Calculated properties

At the r2SCAN level, ζ′-Au5Sn shows a Cv (T = 50 K) of 105.0 J/(mol K), a Cv (T = 100 K) of 135.0 J/(mol K), a Cv (T = 200 K) of 145.8 J/(mol K), a Cv (T = 298 K) of 147.6 J/(mol K), a Cv (T = 600 K) of 149.4 J/(mol K) and a Cv (T = 1000 K) of 149.4 J/(mol K). At the PBEsol+DMFT level, Cu2Co2In3Sn [Pmm2, no. 25] shows an electronic heat capacity coefficient of 45.096 mJ/(mol K²). According to r2SCAN, SnSi3 [Fmm2, no. 42] has a min. optical phonon freq. at Γ (imag. as negative) of 107.6 cm^-1, a mean linear expansion coefficient α at room temperature of 3.242 10⁻⁶/K, a mean Gruneisen parameter ⟨γ⟩ (300 K) of 0.488, an isobaric heat capacity at room temperature of 85.04 J/(mol K) and an entropy at 298.15 K of 100.92 J/(mol K). At the r²SCAN+rVV10 level, Cu2InGaTe4 [I-4] shows a S_vib(50 K) of 56.0 J/(mol K), a S_vib(100 K) of 138.4 J/(mol K), a S_vib(200 K) of 256.0 J/(mol K), a S_vib(298 K) of 331.2 J/(mol K), a S_vib(600 K) of 468.0 J/(mol K) and a S_vib(1000 K) of 569.6 J/(mol K).